Simulation summary

Crystal, Symmetry, Theory, Formation energy relative to the convex hull [meV atom⁻¹], Energy of cohesion [eV/atom], Density of states at the Fermi level [per eV per atom], Unrenormalized Sommerfeld coefficient γ_0 [mJ/(mol K²)], Mass density [g/cc], Spin-orbit-corrected formation energy per atom [eV/atom]
MoPt6Ga, #123, r2SCAN, 49, 5.67, 0.53, 9.92, 18.3, -0.330